DFT results

Y₂Ta₃Ge₄ (P2₁/c, no. 14); r2SCAN; mean E_vac for a set of vacancies 2.37 eV
ScAgGe (P6̄2m, no. 189); r2SCAN; mean E_vac for a set of vacancies 1.20 eV